DFT results

BaZnAsF (102) in P4/nmm was studied in r2SCAN, where its specific surface energy equals 0.49 J/m2.